Calculated properties

Nb5GaSn2 (I4/mcm), isolated La solute atom by DFT-r2SCAN (remark: it replaces Nb) -> enthalpy of solution at saturation 3.10 eV, relaxation volume ΔV_rel 17.4 Å³ per solute atom
MnCoP (Pnma), dilute B solute on P's site by DFT-r2SCAN -> enthalpy of solution at saturation 0.45 eV, relaxation volume ΔV_rel -4.6 Å³ per solute atom, solute magnetic moment -0.2 μB
TaW7 (P4/mmm), isolated Sn solute atom by DFT-r2SCAN (remark: it replaces W) -> enthalpy of solution at saturation 1.63 eV, relaxation volume ΔV_rel 3.8 Å³ per solute atom
HfGe2 (Cmcm), dilute P solute by DFT-r2SCAN (remark: it replaces Ge) -> enthalpy of solution at saturation 1.33 eV, relaxation volume ΔV_rel -1.3 Å³ per solute atom